First-principles data

formula	space group	theory	remark	result
Y3Co4Ga4	I-43m, no. 217	r²SCAN	-	V_zz(Ga) -9.30 ×10²¹ V/m²; EFG asymmetry parameter η at the Ga site 0.04; absolute value of eQV_zz/h at the gallium nucleus 38.4 MHz; highest-frequency Ga NQR line 19.2 MHz
TbHg(111) [Pm-3m] grown on Cu(111) [Fm-3m]	-	r2SCAN+rVV10	-	work of separation 2.41 J/m^2; shortest interatomic distance across the interface 2.57 angstrom; CPD -1.09 eV
Hf3AuC	Pm-3m, no. 221	r²SCAN	-	plasma energy 3.29 eV; root-mean-square Fermi velocity 4.61 ×10⁵ m/s; resistivity–mean free path product (ρλ) 22.6 ×10⁻¹⁶ Ω m²
melt-quenched amorphous SiYOxNy (Si:Y = 95:5, O:N = 19:81)	-	r²SCAN	a learned potential made the glass	static dielectric constant ε_0 8.569